{"compound": "ScPo", "space_group": "P63/mmc", "method": "r2SCAN", "root-mean-square band velocity at E_F [10⁵ m/s]": 3.01, "ω_p,a [eV]": 2.03, "plasma frequency along the b axis [eV]": 2.03, "plasma frequency along the c axis [eV]": 3.01}
{"compound": "Zr2AsTe", "space_group": "R3m", "method": "r2SCAN", "root-mean-square band velocity at E_F [10⁵ m/s]": 5.36, "ω_p,a [eV]": 4.19, "plasma frequency along the b axis [eV]": 4.19, "plasma frequency along the c axis [eV]": 4.76}
{"compound": "MgAg2Sb", "space_group": "I4/mmm", "method": "r2SCAN", "root-mean-square band velocity at E_F [10⁵ m/s]": 10.16, "ω_p,a [eV]": 4.98, "plasma frequency along the b axis [eV]": 4.98, "plasma frequency along the c axis [eV]": 7.06}